r2SCAN + spin-orbit coupling run on Ga2CaAs2 [P63/mmc, #194], free holes (remark: The undoped crystal's own electrons and holes change the coefficient by 10 μV/K or more up to 10¹⁸ per cm³ at 600 K and up to 10¹⁹ at 900 K, and the second set's often at heavier doping and lower temperature too. Those values hang on the gap, and on giving electrons and holes the same relaxation time. r2SCAN usually makes a gap too narrow. HSE06 gives these bands a gap of 0.47 eV) finished: highest power factor over relaxation time (600 K) = 5.8 ×10¹⁰ W/(m K² s), highest power factor over relaxation time (900 K) = 9.7 ×10¹⁰ W/(m K² s)
r2SCAN+rVV10 run on YLa2CaSe4 [P2/m, #10] (remark: metallic, and in good metals electrons carry most of the heat) finished: bulk over shear modulus = 1.85, longitudinal sound speed = 4.67 km/s, transverse sound speed = 2.62 km/s, mean sound speed = 2.91 km/s, Debye temperature = 292 K, minimum lattice thermal conductivity = 0.62 W/(m K)